D019 WCo3 (P63/mmc)
functional: HSE06
remark: doubtful
unit cell volume (8 atoms): 92.38 Å³
volume per atom: 11.55 Å³